Simulation summary

| Formula | Symmetry | Functional | Result |
|---|---|---|---|
| orthorhombic Hf2NPd | Cmcm | DFT-r2SCAN | Hf–N nearest-neighbor distance 2.23 Å; shortest Pd–Pd distance 2.71 Å |
| tetragonal CrFe2NPt | P4/mmm | DFT-r2SCAN | Fe–N nearest-neighbor distance 1.94 Å; Cr–N nearest-neighbor distance 1.97 Å; Cr–Pt nearest-neighbor distance 2.74 Å |
| tetragonal B2CLaPd2 | I4/mmm | DFT-r2SCAN | B–C nearest-neighbor distance 1.48 Å; Pd–B nearest-neighbor distance 2.26 Å; La–C nearest-neighbor distance 2.80 Å |
| tetragonal Al2Pt9Sc | P4/mmm | DFT-r2SCAN | Pt–Al nearest-neighbor distance 2.74 Å; shortest Pt–Pt distance 2.74 Å; Sc–Pt nearest-neighbor distance 2.77 Å |
| Mn6O7F5 | P1 | r²SCAN+U | Mn–O nearest-neighbor distance 1.80 Å; Mn–F nearest-neighbor distance 1.85 Å |
| CaAg9Sn2 | R-3m | DFT-r2SCAN | shortest Ag–Ag distance 2.76 Å; Ag–Sn nearest-neighbor distance 3.22 Å; Ca–Ag nearest-neighbor distance 3.23 Å |
| tetragonal Ca5GaZn2 | I4/mcm | DFT-r2SCAN | shortest Zn–Zn distance 2.41 Å; Ca–Zn nearest-neighbor distance 3.11 Å; Ca–Ga nearest-neighbor distance 3.24 Å |
| Ba2GdAlTe5 | P-1 | r²SCAN+rVV10 | Al–Te nearest-neighbor distance 2.57 Å; Gd–Te nearest-neighbor distance 3.05 Å; Ba–Te nearest-neighbor distance 3.45 Å |
| triclinic I10PtY6 | P-1 | r²SCAN+rVV10 | Y–Pt nearest-neighbor distance 2.71 Å; Y–I nearest-neighbor distance 3.02 Å |
| tetragonal Ga2HfZn | P4/mmm | DFT-r2SCAN | Hf–Ga nearest-neighbor distance 2.83 Å; Zn–Ga nearest-neighbor distance 2.83 Å |
| monoclinic AuBi3 | P2_1/m | r²SCAN+rVV10 | Au–Bi nearest-neighbor distance 2.87 Å |
| orthorhombic As2CaRh | Pnma | DFT-r2SCAN | Rh–As nearest-neighbor distance 2.44 Å; shortest As–As distance 2.55 Å; Ca–As nearest-neighbor distance 2.98 Å |
| tetragonal Co2Fe | I4/mmm | DFT-r2SCAN | Fe–Co nearest-neighbor distance 2.44 Å |
| Sc2Rh3Au3 | Pmmm | DFT-r2SCAN | Sc–Rh nearest-neighbor distance 2.73 Å; Rh–Au nearest-neighbor distance 2.78 Å; shortest Au–Au distance 2.83 Å |
| hexagonal AgAl2PtTi2 | P-6m2 | DFT-r2SCAN | Ag–Al nearest-neighbor distance 2.55 Å; Pt–Al nearest-neighbor distance 2.55 Å; shortest Ti–Ti distance 2.73 Å |
| LiTl3Ce2S6 | C2/m | r²SCAN+rVV10 | Ce–S nearest-neighbor distance 2.71 Å; Li–S nearest-neighbor distance 2.76 Å; Tl–S nearest-neighbor distance 3.16 Å |